Within r2SCAN meta-GGA, Sr8AgZn2 (Cm) is found to have a (ρλ)_max (worst transport axis) of 63.5 ×10⁻¹⁶ Ω m² and a transport spin polarization of 7 %. Within r2SCAN meta-GGA, Ta10Ga6B (P-31m) is found to have a (ρλ)_max (worst transport axis) of 34.9 ×10⁻¹⁶ Ω m². Ti4NiZn (P4/mmm) was studied in r2SCAN meta-GGA, where its (ρλ)_max (worst transport axis) equals 24.7 ×10⁻¹⁶ Ω m². Within r2SCAN meta-GGA, Gd5Ru2 (C2/c) is found to have a (ρλ)_max (worst transport axis) of 39.4 ×10⁻¹⁶ Ω m² and a transport spin polarization of 2 %. Within r2SCAN meta-GGA, Ca2La2Ir (P4/mmm) is found to have a (ρλ)_max (worst transport axis) of 30.5 ×10⁻¹⁶ Ω m². Within r2SCAN meta-GGA, Ta2NbPt8 (C2/m) is found to have a (ρλ)_max (worst transport axis) of 39.2 ×10⁻¹⁶ Ω m². Within r2SCAN meta-GGA, BaZnGaGe2 (I-4m2) is found to have a (ρλ)_max (worst transport axis) of 82.1 ×10⁻¹⁶ Ω m². Sc2Co3Sn (P6_3/mmc) was studied in r2SCAN meta-GGA, where its (ρλ)_max (worst transport axis) equals 29.3 ×10⁻¹⁶ Ω m² and its transport spin polarization equals 21 %. Within r2SCAN meta-GGA, Ir2AuB2 (I4/mmm) is found to have a (ρλ)_max (worst transport axis) of 156 ×10⁻¹⁶ Ω m². Within r2SCAN meta-GGA, ordered TiIn0.2Ga0.8 (P4/mmm) is found to have a (ρλ)_max (worst transport axis) of 43.2 ×10⁻¹⁶ Ω m². Ca3Ni2Ge7 (Cmmm) was studied in r2SCAN meta-GGA, where its (ρλ)_max (worst transport axis) equals 28.0 ×10⁻¹⁶ Ω m². Within r2SCAN meta-GGA, Y3CoAl3Ge2 (P-62m) is found to have a (ρλ)_max (worst transport axis) of 36.5 ×10⁻¹⁶ Ω m². Within r2SCAN meta-GGA, YRhIn4 (Cmcm) is found to have a (ρλ)_max (worst transport axis) of 30.0 ×10⁻¹⁶ Ω m². Nb2CuZn (P4/mmm) was studied in r2SCAN meta-GGA, where its (ρλ)_max (worst transport axis) equals 17.7 ×10⁻¹⁶ Ω m². Within r2SCAN meta-GGA, CrRhPt (C2/m) is found to have a (ρλ)_max (worst transport axis) of 18.4 ×10⁻¹⁶ Ω m². YbZr2H7 (I4mm) was studied in r2SCAN meta-GGA, where its (ρλ)_max (worst transport axis) equals 414 ×10⁻¹⁶ Ω m². Within r2SCAN+rVV10, Y2InS (R-3m) is found to have a (ρλ)_max (worst transport axis) of 24.2 ×10⁻¹⁶ Ω m². Within r2SCAN meta-GGA, La2CuZn3Ge4 (P-4m2) is found to have a (ρλ)_max (worst transport axis) of 106 ×10⁻¹⁶ Ω m². Sr3Mg4Si4 (Immm) was studied in r2SCAN meta-GGA, where its (ρλ)_max (worst transport axis) equals 538 ×10⁻¹⁶ Ω m². Sc2Ni5AlB2 (P4/mbm) was studied in r2SCAN meta-GGA, where its (ρλ)_max (worst transport axis) equals 14.0 ×10⁻¹⁶ Ω m². CoPt2 (I4/mmm) was studied in r2SCAN meta-GGA, where its (ρλ)_max (worst transport axis) equals 14.0 ×10⁻¹⁶ Ω m² and its transport spin polarization equals 35 %. Within r2SCAN meta-GGA, V2CoPt2 (C2/m) is found to have a (ρλ)_max (worst transport axis) of 22.0 ×10⁻¹⁶ Ω m². Zn2Ga4Al (R-3m) was studied in r2SCAN meta-GGA, where its (ρλ)_max (worst transport axis) equals 7.16 ×10⁻¹⁶ Ω m². AgMo6Te6 (C2/m) was studied in r2SCAN+rVV10, where its (ρλ)_max (worst transport axis) equals 234 ×10⁻¹⁶ Ω m². Within r2SCAN+rVV10, Cu2ZnNiTe4 (I-42m) is found to have a (ρλ)_max (worst transport axis) of 24.9 ×10⁻¹⁶ Ω m². La2PdZn7 (P-4m2) was studied in r2SCAN meta-GGA, where its (ρλ)_max (worst transport axis) equals 22.3 ×10⁻¹⁶ Ω m². Within r2SCAN meta-GGA, kingstonite (Rh3S4) is found to have a (ρλ)_max (worst transport axis) of 87.9 ×10⁻¹⁶ Ω m². Within r2SCAN meta-GGA, Pd8CuAg2 (C2/m) is found to have a (ρλ)_max (worst transport axis) of 14.3 ×10⁻¹⁶ Ω m² and a transport spin polarization of 27 %. Within r2SCAN meta-GGA, Y2PtAg3 (Pmm2) is found to have a (ρλ)_max (worst transport axis) of 20.5 ×10⁻¹⁶ Ω m². Within r2SCAN meta-GGA, MgNi3Ge2 (P6_3/mmc) is found to have a (ρλ)_max (worst transport axis) of 14.8 ×10⁻¹⁶ Ω m². CoSn (P6_3/mmc) was studied in r2SCAN meta-GGA, where its (ρλ)_max (worst transport axis) equals 30.9 ×10⁻¹⁶ Ω m². Cs5Rb2Au5 (C2/m) was studied in r2SCAN meta-GGA, where its (ρλ)_max (worst transport axis) equals 93.7 ×10⁻¹⁶ Ω m².